First-principles data

Compound & Symmetry & Functional & Superconducting critical temperature T_c at μ* = 0.10 [K] & Superconducting critical temperature T_c at μ* = 0.16 [K] \\
\hline
HfTi₂N (hafnium titanium nitride) & Cmmm & PBEsol + SOC & 0.00 & 0.00 \\
Y-Zn-Sn compound YZnSn & P6₃/mmc & DFT-r2SCAN & 0.00 & 0.00 \\
β-MoGe₂ & - & DFT-r2SCAN & 0.00 & 0.00 \\
ScOsGe (scandium osmium germanide) & P6̄2m & PBEsol + SOC & 0.44 & 0.00 \\
D024 Pd₃Zr & - & DFT-r2SCAN & 0.00 & 0.00 \\
Li-Ag-In compound Li₂AgIn & F4̄3m & DFT-r2SCAN & 0.52 & 0.00 \\
La-Pt compound LaPt₅ & P6/mmm & PBEsol + SOC & 0.65 & 0.12 \\
TiNiAs (titanium nickel arsenide) & Pnma & DFT-r2SCAN & 0.92 & 0.14 \\
B1 BiY & - & DFT-r2SCAN & 0.00 & 0.00 \\
Nb8In & I4/mmm & DFT-r2SCAN & 11 & 7.4 \\
CaAu4Cd2 & I4/mmm & DFT-r2SCAN & 0.14 & 0.00 \\